DFT results

Formula, Symmetry, Case, Method, Remark, Association energy (> 0 is attractive) for neutral defects [eV]
HfO2, Pca21, Si on Hf's site next to Sr on Hf's site, HSE06, the host may rearrange around Si_Hf–Sr_Hf(0), 1.75